Calculated properties

Crystal & Space group & Functional & Remark & Result \\
\hline
BaScAgS2Te & Cmcm & GGA-PBEsol & - & unit cell volume (24 atoms) 616.4 Å³ \\
hcp Nb & P6$_3$/mmc & ADP (force field) & doubtful: it relaxed to a cell whose proportions differ from the given one's by over 8% & unit cell volume (2 atoms) 34.48 Å³; volume per atom 17.24 Å³ \\
Ga$_7$As$_2$P$_2$Sb$_3$ & P1 & GGA-PBEsol & - & unit cell volume 345.5 Å³; number of formula units Z 1 \\
Ni$_2$Rh$_2$AsP & P4mm & r²SCAN & - & unit cell volume 74.85 Å³; number of formula units Z 1 \\
Lu6Hf3N10 & C2/m & r²SCAN & - & unit cell volume 502.7 Å³; number of atoms in the cell 38 \\
BaC$_2$N$_2$Se$_2$ & C2/c & GGA-PBEsol & - & unit cell volume (Z = 4) 632.4 Å³ \\
NiSr$_3$N$_3$ & Cmcm & r²SCAN & - & unit cell volume 495.1 Å³; number of formula units Z 4; volume per atom 17.68 Å³ \\
CrFeRbSe$_2$ & I-4m2 & r²SCAN & - & unit cell volume 239.8 Å³; number of formula units Z 2 \\
Cr$_2$Tl$_4$F$_2$I$_5$Cl & C2/m & r²SCAN & - & unit cell volume (28 atoms) 852.2 Å³ \\
sphalerite-type CdTe & - & optB86b-vdW & - & unit cell volume (Z = 4) 281.8 Å³; volume per atom 35.22 Å³ \\
Ta2CO & P-3m1 & HSEsol+SOC & - & unit cell volume 87.76 Å³; number of formula units Z 2 \\
GaCuBa & P-6m2 & HSE & - & unit cell volume 82.26 Å³; number of formula units Z 1 \\
Al3LuSc2O9 & P3m1 & MACE-MPA-0 (machine-learned potential) & - & unit cell volume (Z = 1) 183.3 Å³ \\
GeSi$_5$ & P3m1 & GGA-PBEsol & - & unit cell volume (6 atoms) 123.3 Å³ \\
cuprite-type Ag$_2$O & - & MACE-MPA-0 (machine-learned potential) & - & unit cell volume (Z = 2) 112.9 Å³ \\
SiC & Amm2 & GGA-PBEsol & - & unit cell volume 170.2 Å³; number of atoms in the cell 16; volume per atom 10.64 Å³ \\
TiCr$_2$LiSe$_6$ & P-3m1 & r²SCAN+rVV10 & - & unit cell volume (10 atoms) 199.7 Å³ \\
Zr2PtNiGe2 & R3m & HSE & - & unit cell volume (hexagonal axes, 18 atoms) 325.1 Å³ \\
HfWTiO6 & Imm2 & MACE-MPA-0 (machine-learned potential) & - & unit cell volume 186.5 Å³; number of atoms in the cell 18 \\
Zn$_2$Cu$_4$SiGeS$_8$ & Amm2 & GGA-PBEsol & - & unit cell volume 575.6 Å³; number of atoms in the cell 32 \\
InAg$_2$Sc$_3$ & P4/mmm & PET-OMat-S (machine-learned potential) & - & unit cell volume 126.8 Å³; number of atoms in the cell 6; volume per atom 21.13 Å³ \\
Pd$_9$Fe$_7$ & I4/mmm & EAM (force field) & not the ground state; doubtful: it relaxed to a cell whose proportions differ from the given one's by over 8% & unit cell volume 432.5 Å³; number of atoms in the cell 32 \\
PtDyGe$_2$ & Immm & r²SCAN & - & unit cell volume (32 atoms) 614.4 Å³ \\
CrNb$_2$B$_2$ & P4/mbm & OFR2 & - & unit cell volume 112.8 Å³; number of atoms in the cell 10 \\
ZnPd$_3$Mg$_4$ & P4/mmm & r²SCAN & - & unit cell volume (Z = 1) 128.6 Å³; volume per atom 16.08 Å³ \\
UNbO5F & P-1 & r²SCAN+rVV10 & - & unit cell volume 462.7 Å³; number of atoms in the cell 32 \\
Pb$_3$Te$_2$I$_2$ & C2/m & r²SCAN+rVV10 & - & unit cell volume 541.2 Å³; number of atoms in the cell 14 \\
Sr2BaAl & P4mm & GGA-PBEsol & - & unit cell volume 168.9 Å³; number of atoms in the cell 4 \\
InSc$_2$YN$_4$ & Pmm2 & GGA-PBEsol & - & unit cell volume 98.43 Å³; number of atoms in the cell 8; volume per atom 12.30 Å³ \\
GaKS$_2$ & I4/mcm & r²SCAN-L & - & unit cell volume 368.2 Å³; number of formula units Z 4 \\
Co5Zn & C2/m & r²SCAN & - & unit cell volume (12 atoms) 134.4 Å³ \\
Pb3HfZr2O9 & P3m1 & LAK & - & unit cell volume 224.7 Å³; number of atoms in the cell 15; volume per atom 14.98 Å³ \\